{"formula": "Pr5C2Cl9", "sg": "P-1", "xc": "r2SCAN shifted to the HSE06 gap", "remark": "4f levels left out", "theoretical offset of the absorption onset above the band gap [eV]": 0.06, "lowest photon energy with direct absorption coefficient α_dir ≥ 10 μm⁻¹ [eV]": 2.44, "optical absorption coefficient for vertical transitions at a wavelength of 589 nm [per μm]": 0.00, "ideal solar cell efficiency for a 0.5 μm thick absorber with direct absorption only [%]": 16.3}
{"formula": "Sm5DyN6", "sg": "C2/m", "xc": "r2SCAN shifted to the HSE06 gap", "remark": "4f levels left out", "theoretical offset of the absorption onset above the band gap [eV]": 0.24, "lowest photon energy with direct absorption coefficient α_dir ≥ 10 μm⁻¹ [eV]": 0.97, "optical absorption coefficient for vertical transitions at a wavelength of 589 nm [per μm]": 23, "ideal solar cell efficiency for a 0.5 μm thick absorber with direct absorption only [%]": 19.1}